Calculated properties

Q: What does GFN1-xTB (tight binding) give for In2GaAl2P5 [R3m]?
A: The volume of the conventional unit cell (hexagonal axes, 30 atoms) is 700.1 Å³ and the volume per atom is 23.34 Å³.